DFT results

| Crystal | Symmetry | Theory | Remark | Magnetization M [Bohr magnetons per atom] |
|---|---|---|---|---|
| AgPdO5P | P-1 | r²SCAN | - | 0.00 |
| Fe2CrP3 | Pnma | r²SCAN | - | 0.00 |
| Zn4Ni3Li2 | P-3m1 | r²SCAN | - | 0.00 |
| MnSO3 | R-3 | r2SCAN+U | - | 0.00 |
| MnH6S4O16 | P2_1/c | r2SCAN+U+rVV10 | - | 0.19 |
| InNi3N | Pm-3m | r²SCAN | - | 0.00 |
| K3Fe(PO4)2 | P-3m1 | r2SCAN+U | - | 0.00 |
| CdBeSe2 | I-42d | r2SCAN+rVV10 | - | 0.00 |
| PuY2Sr3N6 | C2/m | r²SCAN | - | 0.17 |
| SrZnFeP2O8 | P-1 | r2SCAN+U | - | 0.00 |
| Au3V2Nb2 | P3m1 | WC | not the ground state | 0.19 |
| Hf2YbBaO6 | Pmn2_1 | r²SCAN | - | 0.00 |
| TaAlBa2O6 | R-3m | HSE06 | - | 0.00 |
| monoclinic NiNaO2 | - | rVV10 | - | 0.25 |
| ScInTe3 | Cmc21 | HSE06+D3 | - | 0.00 |
| GdLa2O4 | P6_3/mmc | r²SCAN | - | 0.00 |
| Cr6CN2 | P-31m | r²SCAN | - | 0.00 |
| UNCl | P4/nmm | PBEsol+SOC | - | 0.50 |
| In2MgN2 | R-3m | HSE06 | - | 0.00 |
| GeMo2O7 | Cmmm | r2SCAN+rVV10 | - | 0.00 |
| Sc4SiS2 | Cmc2_1 | r²SCAN | - | 0.00 |
| CaNaCsI4 | Pnma | r²SCAN | - | 0.00 |
| CoNi2N | Cmmm | r²SCAN | - | 0.00 |
| CaGeB2O6 | C2/c | r²SCAN | - | 0.00 |